| formula | symmetry | theory | result |
|---|---|---|---|
| Ca2RuH6 | #225 | DFT-r2SCAN | ⟨q_Bader⟩(Ca) 1.51 e; ⟨q_Bader⟩(Ru) -0.03 e; ⟨q_Bader⟩(H) -0.50 e |
| CaPtIrO6 | P-31c | DFT-r2SCAN | ⟨q_Bader⟩(Ca) 1.67 e; ⟨q_Bader⟩(Pt) 1.71 e; ⟨q_Bader⟩(Ir) 2.20 e; ⟨q_Bader⟩(O) -0.93 e |
| MnGaIrO6 | #15 | r²SCAN+U | ⟨q_Bader⟩(Mn) 1.92 e; ⟨q_Bader⟩(Ga) 2.02 e; ⟨q_Bader⟩(Ir) 2.21 e; ⟨q_Bader⟩(O) -1.03 e |
| CaAg(SO4)2 | #2 | DFT-r2SCAN | ⟨q_Bader⟩(Ag) 1.14 e; ⟨q_Bader⟩(Ca) 1.70 e; ⟨q_Bader⟩(S) 4.06 e; ⟨q_Bader⟩(O) -1.37 e |
| Tl3Ce2BiSe6 | C2/m | r²SCAN+rVV10 | ⟨q_Bader⟩(Tl) 0.56 e; ⟨q_Bader⟩(Ce) 1.79 e; ⟨q_Bader⟩(Bi) 1.16 e; ⟨q_Bader⟩(Se) -1.07 e |
| RbPmMgBr6 | #163 | r²SCAN+rVV10 | ⟨q_Bader⟩(Rb) 0.86 e; ⟨q_Bader⟩(Pm) 2.05 e; ⟨q_Bader⟩(Mg) 1.72 e; ⟨q_Bader⟩(Br) -0.77 e |
| Cs3RhI6 | #12 | r²SCAN+rVV10 | ⟨q_Bader⟩(Cs) 0.82 e; ⟨q_Bader⟩(Rh) 0.38 e; ⟨q_Bader⟩(I) -0.47 e |
| CsAgNpCl6 | #74 | r²SCAN+U | ⟨q_Bader⟩(Cs) 0.91 e; ⟨q_Bader⟩(Ag) 0.60 e; ⟨q_Bader⟩(Np) 2.35 e; ⟨q_Bader⟩(Cl) -0.64 e |